{"formula": "Fe2IrTa", "sg": "P4/mmm, No. 123", "xc": "r2SCAN", "unit cell volume (4 atoms) [Å³]": 54.56}
{"formula": "Mo4N4Nb", "sg": "I4/m, No. 87", "xc": "PBEsol", "unit cell volume (Z = 2) [Å³]": 191.0, "volume per atom [Å³]": 10.61}
{"formula": "Ba3Bi3La2", "sg": "P-4m2, No. 115", "xc": "PBE", "unit cell volume (Z = 1) [Å³]": 333.7}
{"formula": "MgRh2Si", "sg": "Cmcm, No. 63", "xc": "PET-OMat-S (machine-learned potential)", "unit cell volume (16 atoms) [Å³]": 232.9}
{"formula": "Sc3Cu2Si4", "sg": "C2/m", "xc": "PBEsol", "unit cell volume (18 atoms) [Å³]": 280.2}
{"formula": "Bi2MnTe4", "sg": "R-3m, No. 166", "xc": "LDA", "unit cell volume (hexagonal axes) [Å³]": 633.2, "number of atoms in the cell": 21}
{"formula": "F7Mn2Mo", "sg": "C2, No. 5", "xc": "r2SCAN", "unit cell volume (40 atoms) [Å³]": 547.2}
{"formula": "Pt2ScSrZn", "sg": "I-4m2, No. 119", "xc": "PBEsol", "unit cell volume (10 atoms) [Å³]": 206.6}
{"formula": "TiNbO4", "sg": "I-4m2", "xc": "MACE-MPA-0 (machine-learned potential)", "unit cell volume [Å³]": 150.1, "number of formula units Z": 2, "volume per atom [Å³]": 12.50}
{"formula": "double perovskite cesium silver indium bromide", "sg": "Fm-3m, No. 225", "xc": "RPBE", "unit cell volume [Å³]": 1480, "number of formula units Z": 4}
{"formula": "LiSrAlF6", "sg": "P-31c", "xc": "r2SCAN", "unit cell volume (Z = 2) [Å³]": 228.2}
{"formula": "CdCuLu", "sg": "P6_3/mmc, No. 194", "xc": "optB88-vdW", "unit cell volume (Z = 2) [Å³]": 119.8, "volume per atom [Å³]": 19.97}
{"formula": "Cl10N5P5", "sg": "P1, No. 1", "xc": "r2SCAN+D4", "unit cell volume (20 atoms) [Å³]": 458.6}
{"formula": "AuCa3Pd2", "sg": "Cmmm, No. 65", "xc": "PBEsol", "unit cell volume (12 atoms) [Å³]": 258.4}
{"formula": "Sr2Pt3Ge", "sg": "R-3m", "xc": "PBEsol", "unit cell volume (hexagonal axes) [Å³]": 350.3, "number of formula units Z": 3, "volume per atom [Å³]": 19.46}
{"formula": "Cd3MgO", "sg": "Pm-3m, No. 221", "xc": "HSEsol+SOC", "unit cell volume (Z = 1) [Å³]": 97.59}
{"formula": "GeSi14Sn", "sg": "Cm, No. 8", "xc": "r2SCAN", "unit cell volume [Å³]": 673.2, "number of formula units Z": 2}
{"formula": "Co2CuNi2Pd", "sg": "P3m1, No. 156", "xc": "MACE-MPA-0 (machine-learned potential)", "unit cell volume [Å³]": 144.5, "number of atoms in the cell": 12, "volume per atom [Å³]": 12.04}
{"formula": "AlCLaTi2", "sg": "P4/mmm, No. 123", "xc": "PBEsol", "unit cell volume (Z = 1) [Å³]": 92.03, "volume per atom [Å³]": 18.41}
{"formula": "NaLiAu2F8", "sg": "C2/m", "xc": "r2SCAN", "unit cell volume (24 atoms) [Å³]": 338.9}
{"formula": "rhodium diarsenide", "sg": "Pnnm, No. 58", "xc": "r2SCAN", "unit cell volume (6 atoms) [Å³]": 105.4, "volume per atom [Å³]": 17.57}
{"formula": "Si3Sn", "sg": "R3m, No. 160", "xc": "r2SCAN", "unit cell volume (hexagonal axes) [Å³]": 565.1, "number of formula units Z": 6, "volume per atom [Å³]": 23.55}
{"formula": "B8Mn3Mo3", "sg": "Pmm2, No. 25", "xc": "r2SCAN", "unit cell volume [Å³]": 124.0, "number of formula units Z": 1}
{"formula": "Al3Ge2Mn3Si", "sg": "Fmm2, No. 42", "xc": "PBEsol", "unit cell volume [Å³]": 448.8, "number of formula units Z": 4}
{"formula": "boron subphosphide", "sg": "R-3m, No. 166", "xc": "r2SCAN", "unit cell volume (hexagonal axes, Z = 6) [Å³]": 366.0}
{"formula": "In2LaMg3", "sg": "C2/m, No. 12", "xc": "r2SCAN", "unit cell volume [Å³]": 615.1, "number of atoms in the cell": 24}
{"formula": "Al2MgSi2Sr", "sg": "P-3m1, No. 164", "xc": "PBEsol", "unit cell volume (Z = 1) [Å³]": 120.9}
{"formula": "monoclinic NbTe2", "sg": "C2/m", "xc": "MS-B86bl", "unit cell volume [Å³]": 488.2, "number of formula units Z": 6, "volume per atom [Å³]": 27.12}
{"formula": "SSeZn2", "sg": "F-43m, No. 216", "xc": "PBE", "unit cell volume [Å³]": 1396, "number of formula units Z": 16}
{"formula": "MnO6Sr2Ti", "sg": "Fm-3m, No. 225", "xc": "SevenNet-0 (machine-learned potential)", "remark": "not the ground state", "unit cell volume (40 atoms) [Å³]": 472.2}
{"formula": "Al2Co", "sg": "P4/mmm, No. 123", "xc": "LDA", "unit cell volume [Å³]": 42.67, "number of formula units Z": 1}
{"formula": "Al3NbPt2", "sg": "P4/mmm, No. 123", "xc": "SCAN", "unit cell volume (Z = 1) [Å³]": 88.68}